Calculated properties

Within r2SCAN, LaRuSi3 in I4mm is found to have a formation energy of -0.73 eV/atom. Within r2SCAN, SnRh4Mg3 in P4/mmm is found to have a formation energy of -0.62 eV/atom. InCuTeS in R3m was studied in r2SCAN+rVV10, where its formation energy equals -0.38 eV/atom. Within r2SCAN+U, CsInNpBr6 in P312 is found to have a formation energy of -1.56 eV/atom. La2FeAl in Cm was studied in r2SCAN, where its formation energy equals -0.02 eV/atom. Within r2SCAN+U, Cr2PdO6 in P42/mnm is found to have a formation energy of -1.55 eV/atom. FeNi4 in Immm was studied in r2SCAN, where its formation energy equals -0.05 eV/atom. Cu2RuV in P4/mmm was studied in TM (remark: doubtful), where its formation energy equals 0.01 eV/atom.